DFT results

At the DFT-r2SCAN level, Sc₄Ta₄Sn₃Ge in I4mm shows a ρ of 8.845 g/cm3, a mean NN distance of 2.865 angstrom, a length of lattice vector a of 5.728 angstrom, a c of 15.25 angstrom and a mean bond length between the Ta site and its 12 nearest neighbours of 3.019 angstrom. At the DFT-r2SCAN level, rocksalt holmium nitride (absolute temperature 300 K) shows a κL of 22 W m-1 K-1, an isotopically pure lattice thermal conductivity of 22 W m-1 K-1, a polycrystalline lattice thermal conductivity (100 nm grain size) of 15 W m-1 K-1, a lattice component of thermal diffusivity of 9.2 mm²/s, a constant-volume heat capacity of 2.44 MJ/(m³ K) and a mode-heat-capacity-weighted average anharmonic linewidth as a percentage of frequency of 1.6. At the DFT-r2SCAN level, Y₃FeGe₃ in C2/m shows a ρ of 6.07 g/cm3, a decomposition energy (negative if stable) of 38 meV atom⁻¹, a cohesive energy Ec of 4.89 eV atom⁻¹ and a N(EF) of 0.42 per eV per atom. According to r2SCAN+rVV10, RbYPuBr6 in P-31c has an electron DOS mass mde of 6.7 m₀, an effective DOS Nc (T = 300 K) of 4.3e+20 cm⁻³, an energy difference from the first conduction band to the next with the same spin of 0.00 eV, an absolute energy difference between the majority- and minority-spin conduction band edges of 0.13 eV, a hole density-of-states effective mass of 20 m₀ and a NV (300 K) of 2.3e+21 cm⁻³. At the DFT-HSE06 level, Ar in an interstitial position in B-tantala shows a transition level ε(+3/+2) measured from the VBM of 1.59 eV, a transition level ε(+3/+2) measured down from the CBM of 3.11 eV, a transition level ε(+2/0) measured from the VBM of 1.67 eV and a transition level ε(+2/0) measured down from the CBM of 3.04 eV. At the rigid-ion Morse (force field) level, BaAl₂ZrO₆ in P2₁/c (at a pressure of 2.5 GPa) shows a cell volume per atom of 13.1 Å³ per atom. At the DFT-r2SCAN level, Hf₄GaC₂Bi in P-6m2 shows a DOS at EF of 0.26 per eV per atom. At the r2SCAN+U level, CuFe₂(AsO₄)₂(OH)₂ in P-1 shows an average spin moment ms per Cu site including the moments it induces of 1 μ_B and an average spin moment ms per Fe site including the moments it induces of 5 μ_B. According to rVV10, SnBr₂ (tin(II) bromide) in C2/m has a minimum optical phonon frequency ω_min at the Γ point (imaginary modes negative) of 24.52 1/cm. At the PBEsol+DMFT level, ZrNbAl₆ in Cmmm shows a largest screened d-shell local moment in the paramagnetic phase of 0.065 μ_B, a highest instantaneous on-site magnetic moment of the d electrons of 1.736 μ_B and a quasiparticle mass enhancement of 1.042. According to r2SCAN+U, Fr₂CeCuCl₆ in Fm-3m has a formation energy relative to the convex hull of 33 meV atom⁻¹ and a ρ of 4.73 g/cm3. According to r2SCAN shifted to the HSE06 gap, AuInO₂ in R-3m has a RI (long-wavelength limit) of 2.29, an optical dielectric constant of 5.26, a refractive index at a wavelength of 589 nm of 2.40, a long-wavelength birefringence of 0.185, a birefringence at 589 nm of 0.250 and a direct absorption onset at α = 1 μm⁻¹ of 3.30 eV. At the DFT-r2SCAN level, Sm2Ta2O7Cl2 in C2/m shows an elastic tensor component C46 of 2.7 GPa. At the DFT-r2SCAN level, β-gallium(III) selenide in Cc shows an orientation-averaged linear CTE (100 K) of 6.9 ×10⁻⁶ K⁻¹, an orientation-averaged linear CTE (200 K) of 9.4 ×10⁻⁶ K⁻¹, an orientation-averaged linear CTE (300 K) of 10.0 ×10⁻⁶ K⁻¹, an orientation-averaged linear CTE (400 K) of 10.3 ×10⁻⁶ K⁻¹, an orientation-averaged linear CTE (500 K) of 10.4 ×10⁻⁶ K⁻¹ and an orientation-averaged linear CTE (700 K) of 10.5 ×10⁻⁶ K⁻¹. In the lab, it shows a linear thermal expansion coefficient of 8.9 10⁻⁶/K (monoclinic). At the derived from HSE06 and from an estimate of the branch point (r2SCAN+rVV10) level, Cd₄Te₃Se in Pmm2 shows a shifted branch-point energy relative to the conduction band minimum of -0.281 eV. At the TM level, PtBi (platinum monobismuthide) in P6₃/mmc (cell parameters taken from PtSb) (remark: doubtful) shows an average band velocity magnitude at EF of 8.690 10⁵ m/s.